Q: What does WC give for Ta3NbMo2 [P4/mmm]?
A: The volume of the unit cell is 101.1 Å³ and the number of atoms in the cell is 6.

Q: What does r²SCAN+rVV10 give for BaLa2PdPt2 [Pnma]?
A: The volume of the conventional unit cell is 628.3 Å³ and the number of formula units Z is 4.

Task: estimate the r²SCAN+rVV10 result for FeTaSe3 [P21/m].
Answer: unit cell volume (Z = 2) 218.7 Å³

Task: estimate the MACE-MPA-0 (machine-learned potential) result for MnRh5In4 [P4/mmm].
Answer: unit cell volume (10 atoms) 164.3 Å³